With r2SCAN+rVV10, we obtain for monoclinic RbK3Pd2As2 (Pm) an energy of formation of -0.47 eV/atom.

Calculations on quaternary Heusler VFeCoAl (F-43m) with DFT-r2SCAN yield an energy of formation of -0.34 eV/atom.